DFT results

SrSmCuTe3 (Cmcm) by r²SCAN+rVV10 shifted to the HSE06 gap → refractive index n (λ → ∞) 2.88, ion-clamped dielectric constant 8.32, refractive index at a wavelength of 589 nm 3.34, Δn (long-wavelength limit) 0.082, optical anisotropy Δn (589 nm) 0.085, direct optical absorption onset E_onset at 1 μm⁻¹ 1.62 eV
K3CeV2O8 (P-3m1) by r²SCAN+U shifted to the HSE06 gap → refractive index n (λ → ∞) 1.79, ion-clamped dielectric constant 3.20, refractive index at a wavelength of 589 nm 1.82, Δn (long-wavelength limit) 0.067, optical anisotropy Δn (589 nm) 0.071, direct optical absorption onset E_onset at 1 μm⁻¹ 5.65 eV
Ba2PdUS6 (C2/m) by r²SCAN+rVV10 shifted to the HSE06 gap → refractive index n (λ → ∞) 3.04, ion-clamped dielectric constant 9.27, refractive index at a wavelength of 589 nm 3.54, Δn (long-wavelength limit) 0.210, optical anisotropy Δn (589 nm) 0.814, direct optical absorption onset E_onset at 1 μm⁻¹ 1.54 eV
Mn3GeCl8 (R-3m) by r²SCAN+U+rVV10 shifted to the HSE06 gap → refractive index n (λ → ∞) 1.93, ion-clamped dielectric constant 3.73, refractive index at a wavelength of 589 nm 1.98, Δn (long-wavelength limit) 0.078, optical anisotropy Δn (589 nm) 0.087, constringence 26
Sr5SiSb2 (Pnma) by r²SCAN+rVV10 shifted to the HSE06 gap → refractive index n (λ → ∞) 3.20, ion-clamped dielectric constant 10.2, refractive index at a wavelength of 589 nm 3.90, Δn (long-wavelength limit) 0.141, optical anisotropy Δn (589 nm) 0.503, direct optical absorption onset E_onset at 1 μm⁻¹ 1.12 eV
CsNdCr2O8 (P2/c) by r²SCAN shifted to the HSE06 gap → refractive index n (λ → ∞) 1.96, ion-clamped dielectric constant 3.86, refractive index at a wavelength of 589 nm 2.03, Δn (long-wavelength limit) 0.124, optical anisotropy Δn (589 nm) 0.142, constringence 20
Ga2V3O8 (C2/c) by r²SCAN+U shifted to the HSE06 gap → refractive index n (λ → ∞) 2.18, ion-clamped dielectric constant 4.75, refractive index at a wavelength of 589 nm 2.35, Δn (long-wavelength limit) 0.153, optical anisotropy Δn (589 nm) 0.436, direct optical absorption onset E_onset at 1 μm⁻¹ 2.00 eV
KBaVO4 (Pnma) by r²SCAN shifted to the HSE06 gap → refractive index n (λ → ∞) 1.84, ion-clamped dielectric constant 3.39, refractive index at a wavelength of 589 nm 1.88, Δn (long-wavelength limit) 0.005, optical anisotropy Δn (589 nm) 0.004, constringence 34
K2MgH2F2 (I4/mmm) by r²SCAN shifted to the HSE06 gap → refractive index n (λ → ∞) 1.53, ion-clamped dielectric constant 2.35, refractive index at a wavelength of 589 nm 1.55, Δn (long-wavelength limit) 0.039, optical anisotropy Δn (589 nm) 0.045, constringence 45
KInW2O8 (P-3m1) by r²SCAN shifted to the HSE06 gap → refractive index n (λ → ∞) 1.75, ion-clamped dielectric constant 3.07, refractive index at a wavelength of 589 nm 1.78, Δn (long-wavelength limit) 0.044, optical anisotropy Δn (589 nm) 0.047, constringence 41
K(H3PO4)(H2PO4) (P21/c) by r²SCAN shifted to the HSE06 gap → refractive index n (λ → ∞) 1.49, ion-clamped dielectric constant 2.22, refractive index at a wavelength of 589 nm 1.50, Δn (long-wavelength limit) 0.035, optical anisotropy Δn (589 nm) 0.036, constringence 89
SiPI (Pca21) by r²SCAN+rVV10 shifted to the HSE06 gap → refractive index n (λ → ∞) 2.54, ion-clamped dielectric constant 6.46, refractive index at a wavelength of 589 nm 2.73, Δn (long-wavelength limit) 0.145, optical anisotropy Δn (589 nm) 0.161, constringence 10
C11H11N3S2 (P-1) by r²SCAN+rVV10 shifted to the HSE06 gap → refractive index n (λ → ∞) 1.86, ion-clamped dielectric constant 3.45, refractive index at a wavelength of 589 nm 1.92, Δn (long-wavelength limit) 0.196, optical anisotropy Δn (589 nm) 0.224, constringence 18
CaNiMnO(PO4)2 (Pnma) by r²SCAN+U shifted to the HSE06 gap → refractive index n (λ → ∞) 1.88, ion-clamped dielectric constant 3.53, refractive index at a wavelength of 589 nm 1.95, Δn (long-wavelength limit) 0.029, optical anisotropy Δn (589 nm) 0.017, direct optical absorption onset E_onset at 1 μm⁻¹ 2.91 eV
NaAg2Bi3S6 (C2/m) by r²SCAN shifted to the HSE06 gap + SOC → refractive index n (λ → ∞) 3.67, ion-clamped dielectric constant 13.5, refractive index at a wavelength of 589 nm 4.65, Δn (long-wavelength limit) 0.252, optical anisotropy Δn (589 nm) 0.347, direct optical absorption onset E_onset at 1 μm⁻¹ 1.53 eV
CsNaU2O7 (P4/mmm) by r²SCAN shifted to the HSE06 gap → refractive index n (λ → ∞) 1.98, ion-clamped dielectric constant 3.91, refractive index at a wavelength of 589 nm 2.04, Δn (long-wavelength limit) 0.001, optical anisotropy Δn (589 nm) 0.015, constringence 22